First-principles data

crystal; space group; case; functional; remark; result
double perovskite Ba2MnWO6; -; at 600 K; r²SCAN+U; -; "κ_lat 2.2 W m⁻¹ K⁻¹; phonon thermal conductivity of the isotopically pure crystal 2.2 W m⁻¹ K⁻¹; lattice thermal conductivity at a crystallite size of 100 nm 2.0 W m⁻¹ K⁻¹; lattice heat diffusivity 0.79 mm²/s; C_V 2.81 MJ/(m³ K); C_v-weighted anharmonic phonon linewidth as % of frequency 5.5"
a-Ge-Te-Se-Sn (29 at.% Te, 21 at.% Se and 13 at.% Sn, balance Ge); -; -; r²SCAN+rVV10; "a learned potential made the glass; its conductivities tend to be high"; "minimum thermal conductivity at 300 K (Cahill-Pohl model) 0.32 W m⁻¹ K⁻¹; Cahill–Pohl κ_min in the high-temperature limit 0.33 W m⁻¹ K⁻¹; longitudinal sound speed c_L 2.67 km/s; transverse elastic wave velocity 1.47 km/s"
tetragonal TiNi2Cu; I4/mmm; (1 1 0) surface plane, no spin; r2SCAN; -; workfunction 4.31 eV
Pd2AgAl; P4/mmm; -; r2SCAN; without LO-TO splitting; highest-frequency Γ mode without LO–TO splitting 328 cm-1
Li2CeYSe4; P2/m; -; r2SCAN; -; "principal EFG component V_zz at the Y site 0.93 ×10²¹ V/m²; Y-site field-gradient asymmetry parameter 0.43"
orthorhombic CaRu2Si2; Fddd; -; r2SCAN; -; "average atomic basin volume of calcium from Bader analysis 14.1 Å^3; average atomic basin volume of ruthenium from Bader analysis 23.6 Å^3; average atomic basin volume of silicon from Bader analysis 15.2 Å^3"
trigonal P; P-3m1; free-standing 2D crystal, 2 layers; TASK; -; conduction band minimum below the vacuum level 4.09 eV
cubic Ag3InZrTe4; P-43m; -; r²SCAN+rVV10; -; VB1–VB2 splitting 0.18 eV
YbPt2Si2; I4/mmm; -; MACE-MPA-0 (machine-learned potential); -; wavenumber of the lowest-lying optical phonon at the Brillouin zone centre (negative if imaginary) 73.03 cm-1
amorphous Ta33W31Ba19Ti17 oxide; -; -; r²SCAN+rVV10; "a learned potential made the glass; this method failed its lab check; its conductivities tend to be low"; "Allen-Feldman thermal conductivity at 100 K 0.268 W m⁻¹ K⁻¹; Allen-Feldman thermal conductivity at 150 K 0.344 W m⁻¹ K⁻¹; Allen-Feldman thermal conductivity at 200 K 0.400 W m⁻¹ K⁻¹; Allen-Feldman thermal conductivity at 250 K 0.443 W m⁻¹ K⁻¹; Allen-Feldman thermal conductivity at 400 K 0.520 W m⁻¹ K⁻¹; Allen-Feldman thermal conductivity at 500 K 0.546 W m⁻¹ K⁻¹"
Ru3Te2; R32; -; PBEsol; without LO-TO splitting; highest-frequency Γ mode without LO–TO splitting 217 cm-1
orthorhombic Sc2SeS2; Immm; -; r²SCAN+rVV10; -; "BTE-calculated LTC along the a axis at 300 K using r2SCAN 13.30 W m⁻¹ K⁻¹; lattice contribution to the thermal conductivity along b at 300 K (Boltzmann transport, r2SCAN meta-GGA) 10.28 W m⁻¹ K⁻¹; κ_L along c at 300 K (r2SCAN-BTE) 7.11 W m⁻¹ K⁻¹; phonon mean free path at 50% cumulative lattice thermal conductivity at 300 K (BTE, r2SCAN) 32.6 nm; mean κ_lat at 300 K with no phonon–isotope scattering (r2SCAN phonon BTE) 10.38 W m⁻¹ K⁻¹; four-phonon scattering rate of heat-carrying phonons normalized to their total rate at 300 K (Boltzmann equation, r2SCAN functional) 15.3 %"
cubic Y12InGa6; Im-3; -; r2SCAN; -; "per-atom electron population of the occupied Ga(4s) states 1.1; occupied Ga 4s band centre relative to E_F -6.28 eV; per-atom electron population of the occupied Ga(4p) states 2.5; occupied Ga 4p band centre relative to E_F -1.75 eV"
tetragonal Sr4Ca2Pb2NF; I4/mmm; -; r2SCAN; -; "theoretical density 5.35 g/cm³; signed distance to the hull of all other phases (positive above) 16 meV atom⁻¹; cohesive energy E_c 3.59 eV/atom; electronic density of states at the Fermi level N(E_F) 0.00 per eV per atom"
CeMg2Rh3; P-3m1; -; r2SCAN; -; "ħω_p (intraband, unscreened) 3.81 eV; lowest-energy plasmon 13.85 eV; solar absorptance at zero transmittance 41 %; visible light transmission (VLT) through a 10 nm film 20 %; spectral width of the hyperbolic regime 0.00 eV; absorptive part ε_2 of the interband dielectric function averaged from 800 to 2500 nm 42"
tetragonal MgGa9Al2; P4/mmm; -; r2SCAN; -; "mean Bader charge on magnesium atoms 1.57 e; mean Bader charge on gallium atoms -0.32 e; mean Bader charge on aluminum atoms 0.67 e"